At the r2SCAN+rVV10 level, AuO in C2/m shows an energy per unit area required to peel a layer from the bulk of 33.3 meV/Å^2, an E_exf per atom of 159 meV/atom and an ionization potential of the 2D sheet of 5.38 eV. At the r2SCAN+rVV10 level, Be4(P2S6)3 in C2/m shows an energy per unit area required to peel a layer from the bulk of 16.0 meV/Å^2, an E_exf per atom of 52 meV/atom, an ionization potential of the 2D sheet of 6.29 eV, an electron affinity of an isolated layer of 4.25 eV and a monolayer thickness excluding van der Waals radii of 4.32 angstrom. According to r2SCAN+U+rVV10, MgMn5FeO12 in P1 has an energy per unit area required to peel a layer from the bulk of 23.3 meV/Å^2, an E_exf per atom of 27 meV/atom, an exfoliation energy from a more stable stacking of 23.8 meV/Å^2, a vacuum level shift ΔE_vac across the layer of 0.21 eV and a net moment μ_net of the free-standing layer of 11 μB per formula unit. According to r2SCAN+rVV10, Zr3SbSe8 in R-3m has an energy per unit area required to peel a layer from the bulk of 16.6 meV/Å^2, an E_exf per atom of 71 meV/atom, an exfoliation energy from a more stable stacking of 17.9 meV/Å^2, a single-layer electronic density of states at the Fermi energy of 0.16 per eV per atom and a work function of the layer of 5.89 eV. According to r2SCAN+rVV10, SrSbTe2F in P4/nmm has an energy per unit area required to peel a layer from the bulk of 28.8 meV/Å^2, an E_exf per atom of 53 meV/atom, a work function of the layer of 4.87 eV, a monolayer thickness excluding van der Waals radii of 12.30 angstrom and a layer strain upon isolation from the bulk of -0.3 %.